First-principles data

Formula & Symmetry & Case & Theory & DFT-r2SCAN adsorption energy of atomic hydrogen [eV] & *CO adsorption energy ΔE from r2SCAN [eV] & Atomic hydrogen adsorption energy minus CO adsorption energy from the r²SCAN meta-GGA [eV] \\
\hline
Au2 Sc1 & I4/mmm & (110)-oriented surface & r2SCAN meta-GGA & -0.161 & -0.79 & 0.63 \\